r2SCAN predicts that Co₂Ni₁₅Sc₂ [R3̄m, no. 166] has a highest Γ-point phonon frequency without LO–TO splitting of 376 cm⁻¹, a frequency of the lowest-lying optical mode of 80 cm⁻¹ and a vibrational frequency of scandium moving in phase with its own copies of 158.6 cm⁻¹.

r2SCAN predicts that YAuGa6 [P4/mmm] has a highest Γ-point phonon frequency without LO–TO splitting of 265 cm⁻¹, a frequency of the lowest-lying optical mode of 13 cm⁻¹ and a vibrational frequency of yttrium moving in phase with its own copies of 59 cm⁻¹.

r2SCAN gives β-GaHO₂ [Pmn2₁, no. 31] a highest Γ-point phonon frequency without LO–TO splitting of 2749 cm⁻¹, a frequency of the most intense Raman mode in the 120–400 cm⁻¹ range of 212 cm⁻¹, a differential Raman cross-section per unit volume of the most intense peak between 120 and 400 cm⁻¹ of 45.8 10⁻⁹ per cm and steradian, an area of the dominant Raman band in the 120–400 cm⁻¹ window normalised to the whole-spectrum area of 20 % and a total Raman scattering efficiency in the 120–400 cm⁻¹ range (excluding LO modes) of 85.3 10⁻⁹ per cm and steradian.